## LaGa3Al [I4mm]
WC results
cell volume: 204.6 Å³
number of formula units Z: 2
volume per atom: 20.46 Å³

## C14H26CdN2O12 [P-1]
r²SCAN+rVV10 results
cell volume: 487.8 Å³
number of atoms in the cell: 55

## KCaGd2Y3O5Cl6 [Cm]
hybrid DFT (HSE06) results
cell volume: 845.6 Å³
number of atoms in the cell: 36

## HoIrSb [Pnma]
DFT (r2SCAN) results
cell volume: 250.9 Å³
number of formula units Z: 4

## Ta2Nb3Pd [Cmmm]
DFT (r2SCAN) results
cell volume (12 atoms): 209.3 Å³
volume per atom: 17.44 Å³

## BaRhCoAs2 [I-4m2]
hybrid DFT (HSE06) results
cell volume: 200.1 Å³
number of atoms in the cell: 10
volume per atom: 20.01 Å³

## HfZr2Ta2O11 [Pnma]
DFT (r2SCAN) results
cell volume (64 atoms): 668.8 Å³
volume per atom: 10.45 Å³

## Sc3InN4 [P4/mmm]
DFT (r2SCAN) results
cell volume: 94.36 Å³
number of atoms in the cell: 8

## W3S8O [Cmmm]
vdW-DF-cx results
cell volume: 626.1 Å³
number of formula units Z: 2

## AuSbS2 [Pm]
rVV10 results
remark: doubtful: it relaxed to a cell whose proportions differ from the given one's by over 8%
cell volume (4 atoms): 108.4 Å³

## TiMoN2 [P-6m2]
PET-OMAD-S (machine-learned potential) results
cell volume (Z = 1): 38.40 Å³

## ZrHfH2 [Pmm2]
DFT (PBE) results
cell volume (12 atoms): 153.4 Å³
volume per atom: 12.78 Å³

## 2H-Ge
SevenNet-l3i5 (machine-learned potential) results
cell volume (4 atoms): 95.57 Å³

## CuIn23Sb8S48 [Pm]
HSEsol results
cell volume (Z = 1): 1819 Å³
volume per atom: 22.74 Å³

## Nb3Rh [Pm-3n]
DFT (PBEsol) results
cell volume (Z = 2): 133.2 Å³
volume per atom: 16.65 Å³

## YPdAs [P63mc]
r²SCAN+rVV10 results
cell volume: 118.4 Å³
number of atoms in the cell: 6

## RaSrTi2O6 [I4mm]
hybrid DFT (HSE06) results
cell volume: 257.2 Å³
number of atoms in the cell: 20

## PbSnS2 [R-3m]
DFT (PBE) results
cell volume (hexagonal axes): 317.0 Å³
number of atoms in the cell: 12
volume per atom: 26.41 Å³

## SnWS2Se2 [P-3m1]
rev-vdW-DF2 results
cell volume: 130.4 Å³
number of atoms in the cell: 6
volume per atom: 21.73 Å³

## CrMoO6 [P4mm]
DFT (PBEsol) results
cell volume (8 atoms): 107.5 Å³

## La2Be2O5 [C2/c]
DFT (PBEsol) results
cell volume (Z = 4): 404.3 Å³

## La3ScO6 [R3]
MACE-MPA-0 (machine-learned potential) results
cell volume (hexagonal axes): 480.5 Å³
number of atoms in the cell: 30

## Eu2OI2 [Ibam]
DFT (r2SCAN) results
cell volume (20 atoms): 615.6 Å³
volume per atom: 30.78 Å³

## NaLiIn2Te4 [R-3m]
r²SCAN+rVV10 results
cell volume (hexagonal axes): 679.2 Å³
number of formula units Z: 3

## rock-salt YSb
TPSS results
cell volume: 237.5 Å³
number of formula units Z: 4

## Hg3Zn5S7Se [P3m1]
PET-MAD-S 1.6 (machine-learned potential) results
cell volume: 356.3 Å³
number of atoms in the cell: 16
volume per atom: 22.27 Å³

## Gd2Mg2PdAg3 [Pn-3m]
DFT (PBE) results
cell volume: 343.7 Å³
number of formula units Z: 2

## Ta2SiC [P63/mmc]
DFT (PBEsol) results
cell volume (8 atoms): 108.1 Å³

## Mg2Cd2S3Te [P3m1]
r²SCAN+D3(BJ) results
cell volume: 207.2 Å³
number of formula units Z: 1

## BaSr3Ca2O6 [C2/m]
DFT (LDA) results
cell volume: 384.0 Å³
number of atoms in the cell: 24

## Bi2Sb2Se3Te3 [Cm]
rev-vdW-DF2 results
cell volume: 633.1 Å³
number of atoms in the cell: 20

## Ag3CuF7 [Cm]
DFT (r2SCAN) results
cell volume: 296.6 Å³
number of formula units Z: 2
volume per atom: 13.48 Å³